{"compound": "ZrReSi", "space_group": "P6̄2m", "method": "r²SCAN", "magnitude of e²qQ/h at the Re site [MHz]": 932, "highest nuclear quadrupole resonance frequency of rhenium [MHz]": 279}